First-principles data

[r2SCAN meta-GGA] Zr3Ag2 (I4/mmm): unit cell volume (Z = 2) = 207.6 Å³
[r2SCAN meta-GGA] CsGaPH (P3m1): cell volume V = 92.25 Å³, number of formula units Z = 1
[PET-OMat-S (machine-learned potential)] CaMn3Te4 (P-3m1) (remark: not the ground state): unit cell volume (8 atoms) = 206.6 Å³
[LDA+SOC] Al2AsSb (Pmm2): cell volume V = 79.47 Å³, number of formula units Z = 1
[SevenNet-0+D3(BJ) (machine-learned potential)] CdHg2S3 (P3m1): cell volume = 154.8 Å³, number of formula units Z = 1
[DFT-LDA] ZnHgSeTe (R3m): unit cell volume (hexagonal axes) = 334.8 Å³, number of formula units Z = 3
[r2SCAN meta-GGA] sodium thioantimonate (Na3SbS4) (P42/nmc): unit-cell volume = 455.0 Å³, number of formula units Z = 2, volume per atom = 28.44 Å³
[DFT (PBEsol)] AlCu (P-6m2): cell volume = 26.67 Å³, number of atoms in the cell = 2
[r²SCAN+rVV10] Zn2InSbO6 (R3): unit-cell volume (hexagonal axes) = 337.2 Å³, number of formula units Z = 3, volume per atom = 11.24 Å³
[DFT-LDA] Te3Se4 (C2/m): unit cell volume = 405.3 Å³, number of formula units Z = 2
[DFT-LDA] Mg2GaAl2 (P2/m): unit cell volume = 89.80 Å³, number of formula units Z = 1
[HSE06 hybrid DFT] Tl3CdSb (P21/m): unit cell volume (Z = 2) = 289.0 Å³, volume per atom = 28.90 Å³
[BEEF-vdW] Cu10InSn (C2/m): unit cell volume (24 atoms) = 336.7 Å³
[DFT (PBEsol)] SrRuO3 (Pnma): unit cell volume = 236.0 Å³, number of formula units Z = 4, volume per atom = 11.80 Å³
[r2SCAN meta-GGA] Rh2Sb (Pnma): cell volume V (12 atoms) = 192.8 Å³
[BEEF-vdW] Mg2Zn2Se3Te (P3m1): unit cell volume = 218.6 Å³, number of formula units Z = 1
[DFT (PBEsol)] Zn4SSe3 (Pmm2): unit cell volume (8 atoms) = 172.2 Å³
[r2SCAN meta-GGA] EuAuGe (R32): cell volume (hexagonal axes, 27 atoms) = 616.7 Å³
[EAM (force field)] TiW6 (C2/m): unit cell volume = 225.8 Å³, number of formula units Z = 2
[r²SCAN+rVV10] scandium polonide (ScPo) (P63/mmc): unit-cell volume (4 atoms) = 111.0 Å³
[vdW-DF2] MgCdSeS (I41md): conventional cell volume = 360.4 Å³, number of formula units Z = 4
[r2SCAN meta-GGA] TlAgSe (Pnma): cell volume V (Z = 4) = 297.2 Å³
[r2SCAN meta-GGA] Ni5CuGe2 (R-3m): unit cell volume (hexagonal axes) = 269.1 Å³, number of atoms in the cell = 24
[r²SCAN+rVV10] CdBe4Te5 (I-4m2): unit cell volume (Z = 2) = 494.6 Å³